{"formula": "monoclinic Rb2SnMg2Te4", "sg": "C2/m", "xc": "PBEsol", "cell volume [Å³]": 631.6, "number of formula units Z": 2, "volume per atom [Å³]": 35.09}
{"formula": "NaCrTe2", "sg": "P63mc", "xc": "r2SCAN", "cell volume (Z = 2) [Å³]": 211.0}
{"formula": "tetragonal Pb2SeTe", "sg": "I41/amd", "xc": "HSE06", "cell volume [Å³]": 513.5, "number of formula units Z": 4}
{"formula": "rutile ruthenium dioxide", "xc": "r2SCAN", "cell volume (Z = 2) [Å³]": 62.33, "volume per atom [Å³]": 10.39}
{"formula": "orthorhombic zinc zirconate (ZnZrO3)", "sg": "Pnma", "xc": "OFR2", "cell volume [Å³]": 227.9, "number of atoms in the cell": 20}
{"formula": "orthorhombic Mo2S3Te", "sg": "Pmc21", "xc": "rVV10", "cell volume (12 atoms) [Å³]": 247.6}
{"formula": "cubic KBaCoF6", "sg": "F-43m", "xc": "r2SCAN+U", "cell volume [Å³]": 515.5, "number of formula units Z": 4}
{"formula": "Sr2Ga2Te5", "sg": "Pna21", "xc": "r2SCAN", "cell volume (Z = 4) [Å³]": 1263, "volume per atom [Å³]": 35.08}